Calculated properties

compound	space group	theory	result
Sr9PN5	Cm	PET-OMat-S (machine-learned potential)	cell volume V (Z = 2) 720.2 Å³
monoclinic Cs3ErY2S6 (cesium erbium yttrium sulfide)	#12	r2SCAN+rVV10	cell volume V (Z = 2) 682.1 Å³
Sc6GeTe3Se2	C2/m	HISS	cell volume V (24 atoms) 545.9 Å³
NbTl3Po4	I-43m	r2SCAN+rVV10	cell volume V (Z = 2) 590.9 Å³
rhombohedral PbCdS2 (lead cadmium sulfide)	#160	SevenNet-l3i5 (machine-learned potential)	cell volume V (hexagonal axes, Z = 3) 370.3 Å³
wurtzite CGe	#186	GGA-PBEsol	cell volume V 47.94 Å³; number of atoms in the cell 4
monoclinic Cd2SnZnO4 (cadmium tin zinc oxide)	#6	r2SCAN+D3(BJ)	cell volume V 117.3 Å³; number of atoms in the cell 8
CsP4F13	I-4	r²SCAN	cell volume V (36 atoms) 623.6 Å³